compound	space group	functional	refractive index at long wavelengths	electronic permittivity	refractive index at 589 nm	birefringence at long wavelengths	birefringence at 589 nm	Abbe number
C₁₁H₁₂N₄	P-1, No. 2	r²SCAN+rVV10 shifted to the HSE06 gap	1.88	3.52	1.99	0.641	0.830	7.6